VMoBe4 in F-43m, no. 216 by r2SCAN meta-GGA -> total magnetic moment per formula unit 0.00 μB
MnP2F12 in I-42d, no. 122 by PBE+U (remark: another spin order may be lower) -> total magnetic moment per formula unit 5.00 μB
CsLuI2Cl2 in Cmcm, no. 63 by r2SCAN+rVV10 -> total magnetic moment per formula unit 0.00 μB
ZrIrSb in F-43m by r2SCAN+D4 -> total magnetic moment per formula unit 0.00 μB
Cu2Mo2O5 in R-3m, no. 166 by r2SCAN meta-GGA (remark: the magnetic order is undecided) -> total magnetic moment per formula unit 0.30 μB
Pb2FeBiO6 in C2/m by r2SCAN+rVV10 (remark: not the ground state) -> total magnetic moment per formula unit 3.01 μB
corderoite (Hg3S2Cl2) by r2SCAN+rVV10 -> total magnetic moment per formula unit 0.00 μB
LiBaSb in Pnma, no. 62 by r2SCAN+rVV10 -> total magnetic moment per formula unit 0.00 μB
La2OSeF2 in R-3m, no. 166 by r2SCAN meta-GGA -> total magnetic moment per formula unit 0.00 μB
Ce3FeN in Pm-3m, no. 221 by PBEsol+SOC (remark: not the ground state) -> total magnetic moment per formula unit 1.55 μB
Lu2MgGe2 in P4/mbm, no. 127 by r2SCAN meta-GGA -> total magnetic moment per formula unit 0.00 μB
TlAg16Al15Te8S24 in P1, no. 1 by r2SCANh -> total magnetic moment per formula unit 0.00 μB
BaBe2As2 in I4/mmm by r2SCAN+rVV10 -> total magnetic moment per formula unit 0.00 μB
In8Mo(PF6)7F6 in P-1, no. 2 by r2SCAN meta-GGA (remark: the magnetic order is undecided) -> total magnetic moment per formula unit 1.00 μB
CrCo2Zn3 in Cmmm, no. 65 by r2SCAN meta-GGA (remark: another spin order may be lower) -> total magnetic moment per formula unit 6.16 μB
Sm5Mg14Bi5 in P4/mmm, no. 123 by r2SCAN meta-GGA (remark: 4f moments left out) -> total magnetic moment per formula unit 0.00 μB
beta-lead fluoride by r2SCAN+rVV10 -> total magnetic moment per formula unit 0.00 μB
HgCr2O4 in Fd-3m by PBE0 -> total magnetic moment per formula unit 6.00 μB
Nb6Cr4Fe7C5 in C2/m, no. 12 by DFT (PBE) (remark: another spin order may be lower) -> total magnetic moment per formula unit 3.01 μB
MgCd2BeTe4 in I-4, no. 82 by DFT (PBEsol) -> total magnetic moment per formula unit 0.00 μB
KPdF3 in Pnma, no. 62 by HSE06 hybrid DFT -> total magnetic moment per formula unit 0.00 μB
HgZn6O7 in R3, no. 146 by HSE06 hybrid DFT -> total magnetic moment per formula unit 0.00 μB
VNi47Ge16 in I4/mmm, no. 139 by r2SCAN meta-GGA -> total magnetic moment per formula unit 3.61 μB
HfVSe4 in P4/mmm, no. 123 by DFT-LDA (remark: another spin order may be lower) -> total magnetic moment per formula unit 1.9 μB